Computed values

crystal & space group & functional & mixing enthalpy with respect to Fm$\bar{3}$m KF and Fm$\bar{3}$m RbF [meV atom⁻¹] \\
\hline
tetragonal KRbF$_{2}$ & P4/mmm & rSCAN & 16.26 \\